Q: What does r2SCAN+rVV10 give for MgCdSeS (P3m1)?
A: The net moment is 0.00 μB/atom.

Task: estimate the DFT-LDA result for CsCl-type ZrOs.
Answer: net moment 0.00 μB/atom

Q: What does r2SCAN meta-GGA give for Fe2Pu3N6 (I4/mmm, tetragonal)?
A: The net moment is 0.03 μB/atom.

Q: What does r2SCAN meta-GGA give for Rb2PtRh2S4 (Fmmm, orthorhombic)?
A: The net moment is 0.00 μB/atom.

Q: What does r2SCAN meta-GGA give for orthorhombic TbCrO3 (remark: 4f moments left out)?
A: The net moment is 0.00 μB/atom.

In the lab, ZnMnF6 (R-3) shows a saturation moment per atom of 0.359 μB (LiSbF6 type, 4.2 K, magnetization vs 1/H).
Task: estimate the r2SCAN+U result for ZnMnF6 (R-3, rhombohedral).
Answer: net moment 0.38 μB/atom

Q: What does r2SCAN+U give for MoSb4O12 (I4/mmm, tetragonal)?
A: The net moment is 0.00 μB/atom.

Q: What does r2SCAN meta-GGA give for TaV2MoO6 (R3) (at 2.5 GPa) (remark: doubtful)?
A: The net moment is 0.30 μB/atom.

Q: What does r2SCAN0 give for Ca23ZnZr4O32 (Amm2, orthorhombic)?
A: The net moment is 0.00 μB/atom.

Q: What does rSCAN give for BaSrFe2O6 (Fm-3m, cubic)?
A: The net moment is 0.80 μB/atom.

Q: What does r2SCAN+U give for K2MnCl6 (Fm-3m, cubic)?
A: The net moment is 0.00 μB/atom.

Task: estimate the r2SCAN+rVV10 result for Sr2PbTeSe2 (I4/mmm).
Answer: net moment 0.00 μB/atom

Q: What does r2SCAN meta-GGA give for Sr2Mn4Si3Ge (Amm2, orthorhombic) (pressure: 4 GPa) (remark: doubtful: the run may have ended in a false, metastable or unconverged electronic or spin state)?
A: The net moment is 0.95 μB/atom.

Q: What does r2SCAN meta-GGA give for Zr2Co5GaB2 (P4/mbm, tetragonal)?
A: The net moment is 0.00 μB/atom.

Task: estimate the r2SCAN meta-GGA result for Sc4Co2Pd (R-3m, rhombohedral).
Answer: net moment 0.00 μB/atom

Q: What does r2SCAN meta-GGA give for Be13BCl5F24 (Cm)?
A: The net moment is 0.00 μB/atom.

Q: What does r2SCAN meta-GGA give for SrYHf2N4 (Imma, orthorhombic)?
A: The net moment is 0.00 μB/atom.

Task: estimate the AM05 result for NiZrF6 (Fm-3m, cubic) (+1.5% (001) biaxial strain).
Answer: net moment 0.25 μB/atom

Task: estimate the r2SCAN meta-GGA result for BaAgCrSe3 (P21/m, monoclinic).
Answer: net moment 0.00 μB/atom

Task: estimate the HSE06 hybrid DFT result for B3P3N8 (Cc, monoclinic).
Answer: net moment 0.00 μB/atom

Task: estimate the GGA-PBEsol result for Y3Ru (Pnma).
Answer: net moment 0.00 μB/atom

Q: What does r2SCAN meta-GGA give for SrGeF6 (R-3)?
A: The net moment is 0.00 μB/atom.

Q: What does r2SCAN+D3(BJ)-ATM give for ZrVBr6 (P-31m, trigonal) (pressure: 3 GPa)?
A: The net moment is 0.00 μB/atom.

Task: estimate the r2SCAN meta-GGA result for Nb2In4C5 (R-3m).
Answer: net moment 0.00 μB/atom